DFT results

- Sr3Mg4Pd4 in Immm: r²SCAN resistivity times mean free path along worst axis 31.9 ×10⁻¹⁶ Ω m²
- CsTaB2O6 in Pmn21, Si on B's site: r²SCAN with HSE06 band edges emission width at 300 K (hole capture at charge 0) 0.88 eV